| Crystal | Symmetry | Case | Functional | Result |
|---|---|---|---|---|
| vertical MgAl2S4/Mo0.5W0.5S2 heterostructure of monolayers | - | - | HSE06 with r²SCAN's spin-orbit shift | calculated band gap of the bottom layer 2.051 eV; calculated band gap of the top layer 3.018 eV |
| β-Ge3N4 | P63/m | - | r2SCAN meta-GGA | magnetization M 0.0 μB per atom |
| Mg-Ni compound Mg8Ni | I4/mmm, No. 139 | - | r2SCAN meta-GGA | average Bader volume per Mg atom 13.9 Å^3; average Bader volume per Ni atom 62.2 Å^3 |
| terbium iridium boride (TbIr2B2) | Fddd, No. 70 | - | r2SCAN meta-GGA | electronic density of states N(EF) with SO coupling 0.40 per eV per atom |
| potassium platinum phosphide (K3PtP2) | C2/c, No. 15 | - | r²SCAN+rVV10 | partial DOS of Pt 5d states at EF per eV and Pt atom 0.16; partial DOS of P 3p states at EF per eV and P atom 0.25 |
| indium niobium telluride (InNb6Te8) | P-6, No. 174 | - | r2SCAN meta-GGA | occupied Te 5s band center relative to the Fermi level -11.90 eV; tellurium 5p occupation number per atom 4.2; occupied Te 5p band center relative to the Fermi level -3.63 eV |
| C2H9N9O | P-1, No. 2 | - | r²SCAN+rVV10 shifted to the HSE06 gap | photon energy at which the direct absorption coefficient reaches 1 μm⁻¹ 5.60 eV; calculated energy difference ΔE (absorption onset minus band gap) 0.06 eV; photon energy at which the direct absorption coefficient reaches 10 μm⁻¹ 5.68 eV; direct absorption coefficient at 589 nm 0.00 per μm; ideal solar conversion efficiency of a 0.5 micron thick PV cell without phonon-assisted absorption 0.0 % |
| M'-LuTaO4 | P2/c | interstitial H, in the growth that favours it most | r²SCAN with HSE06 band edges | formation energy in the +1 charge state with the Fermi level at the valence band maximum -1.95 eV; formation energy in the -1 charge state with the Fermi level at the valence band maximum 6.22 eV |
| CoIn2GeO6 | R3 | - | r²SCAN+U | rms atomic displacement of cobalt per Cartesian direction at 298 K 0.071 Å; rms atomic displacement of indium per Cartesian direction at 298 K 0.064 Å; rms atomic displacement of germanium per Cartesian direction at 298 K 0.059 Å; rms atomic displacement of oxygen per Cartesian direction at 298 K 0.073 Å |
| strontium copper ruthenium oxide (Sr2CuRuO6) | Cm, No. 8 | - | r²SCAN shifted to the HSE06 gap | calculated energy difference ΔE (absorption onset minus band gap) 0.07 eV; photon energy at which the direct absorption coefficient reaches 10 μm⁻¹ 1.47 eV; direct absorption coefficient at 589 nm 27 per μm; ideal solar conversion efficiency of a 0.5 micron thick PV cell without phonon-assisted absorption 31.0 % |
| La-Pd-Pt-Ga compound LaPdPtGa | P-6m2, No. 187 | - | r2SCAN meta-GGA | enthalpy of formation -1.0 eV atom⁻¹ |
| R-3m CuAlO2(01-12) on F-43m SiC(110) | - | - | r²SCAN+rVV10 with HSE06 band edges | barrier height for holes going from the film to the substrate 0.369 eV; barrier height for electrons going from the substrate to the film 1.64 eV |
| In6GaSb7 | R3 | - | SevenNet-0+D3(BJ) (machine-learned potential) | enthalpy of formation 0.0 eV atom⁻¹ |
| CsCl-type DyCd | - | - | r2SCAN meta-GGA | plasma frequency ωp 4.18 eV; Fermi-surface rms average of vF 4.38 ×10⁵ m/s; bulk resistivity × electron mean free path 13.1 ×10⁻¹⁶ Ω m² |
| Ni5Al | Pmmn | - | WC | D(E) averaged from about 0.4 eV below to about 0.4 eV above EF 1.411 states/eV per atom; spin polarisation in the vicinity of the Fermi level -15.93 %; maximum local spin moment 0.185 μ_B |
| bismuth iron chromium oxide (Bi2FeCrO6) | R3, No. 146 | - | r²SCAN+U | hull distance 20 meV atom⁻¹; density ρ 8.42 g/cm³; E_form (SOC) -1.591 eV atom⁻¹ |